Computed values

| Crystal | Space group | Case | Method | Total magnetic moment in charge state +2 [μ_B] | Total magnetic moment in charge state 0 [μ_B] | Total magnetic moment in charge state -1 [μ_B] | Total magnetic moment in charge state -2 [μ_B] |
|---|---|---|---|---|---|---|---|
| theta-alumina | C2/m | Al-site Hf paired with the H interstitial | HSE06 | 0 | 0 | 1 | 0 |